Calculated properties

NbRhO4 in I41md; a calculation of effective masses (r2SCAN on HSE06's structure, without spin-orbit coupling); DOS effective mass of electrons m_de: 4.03 m₀; hole DOS mass: 2.28 m₀; average hole effective mass: 1.49 m₀; smallest splitting between the lowest and next conduction bands near the conduction band minimum: 0.34 eV; m*_e along the lightest axis: 1.35 m₀; heaviest principal electron mass: 3.43 m₀
laurionite-type PbOHI; r2SCAN; DOS effective mass of electrons m_de: 1.31 m₀; hole DOS mass: 2.72 m₀; smallest splitting between the lowest and next conduction bands near the conduction band minimum: 0.00 eV; m*_e along the lightest axis: 0.38 m₀; heaviest principal electron mass: 2.82 m₀; abs(E_c↑ − E_c↓): 0.00 eV